First-principles data

crystal	symmetry	system	functional	remark	result
La4BiTeSe2	P2/m	-	r2SCAN+rVV10	-	average imaginary part of the interband relative permittivity (800–2500 nm) 17
Cu8AgAu	P2/m, No. 10	-	EAM (force field)	-	modulus of rigidity (Hill average) 23.19 GPa; E_VRH 65.44 GPa; Hill-averaged Poisson ratio 0.411; longitudinal acoustic velocity (polycrystalline average) 3.875 km s⁻¹; shear sound speed (polycrystalline) 1.506 km s⁻¹; θ_D from elastic constants 215.1 K
LaGaTe2	R-3m, No. 166	-	the study of doping limits (r2SCAN, against HSE06's band edges)	-	VBM-referenced Fermi energy at the hole-doping limit 0.27 eV; n-type doping limit below the CBM 0.84 eV
Sr2SnTe3	Immm, No. 71	-	HSE06 with spin–orbit coupling	-	intrinsic Seebeck coefficient at 900 K -391 μV K⁻¹
Cu2In	C2/c	-	r²SCAN	-	electronic DOS in a window of about ±0.2 eV centered on the Fermi energy 0.271 states/eV per atom
Cu2HgSnSeS3	Cm	-	r²SCAN	-	mean vibrational wavenumber of the Cu sublattice 110 1/cm; mean vibrational wavenumber of the Hg sublattice 57 1/cm; mean vibrational wavenumber of the Sn sublattice 138 1/cm; mean vibrational wavenumber of the Se sublattice 152 1/cm; mean vibrational wavenumber of the S sublattice 251 1/cm
a-Si0.177C0.823:H (21 at.% H, 1.864 g/cm3)	-	-	r2SCAN+rVV10	a learned potential made the glass	minimum thermal conductivity at room temperature (Cahill-Pohl model) 1.5 W/m-K; high-temperature amorphous limit of thermal conductivity (Cahill–Pohl) 2.1 W/m-K; P-wave velocity V_P 8.57 km s⁻¹; shear wave speed 5.00 km s⁻¹
ordered Hg0.5Zn0.5As	P42/m, No. 84	-	r²SCAN	-	volumetric mass density 6.36 g/cm3; energy above the convex hull of competing phases 129 meV per atom; crystal binding energy relative to isolated atoms 1.96 eV/atom
Li2PbSSe2	Cmc21	-	GGA-PBEsol	-	bulk modulus B 28 GPa
FeZrTe	F-43m, No. 216	-	r²SCAN	-	frequency of the strongest IR mode 237 1/cm; integrated IR intensity (strongest peak) 2579 km/mol; infrared intensity sum 2785 km/mol; largest ω_LO among the polar modes 318 1/cm
YSc4In15	P4/mmm	-	r²SCAN	-	absorptive part of the interband relative permittivity at 3 eV 13; absorptive part of the interband relative permittivity at 5 eV 7.1
La2WMoC3	Cm	(010) surface, 5.1 Å film	r²SCAN	-	γ_surf 1.63 J/m^2
TaRh2Zn	I4/mmm, No. 139	-	r²SCAN	-	electric field gradient V_zz at Ta -0.28 ×10²¹ V/m²; η of the EFG at Ta 0.00; Ta quadrupolar coupling magnitude 21.1 MHz; frequency of the uppermost Ta NQR line 4.52 MHz; electric field gradient V_zz at Rh -0.40 ×10²¹ V/m²; η of the EFG at Rh 0.00
Hg8Bi	I4/mmm, No. 139	-	r2SCAN+rVV10	-	average volume per atom 25.3 Å^3/atom
ZrTa3C4	I4/mmm	-	r²SCAN	-	absorptive part of the interband relative permittivity at 3 eV 5.6; absorptive part of the interband relative permittivity at 5 eV 14
chi-phase Mo5Re24	-	-	r²SCAN	-	real permittivity ε′ at 633 nm 1.9; imaginary part of the dielectric function at 633 nm 39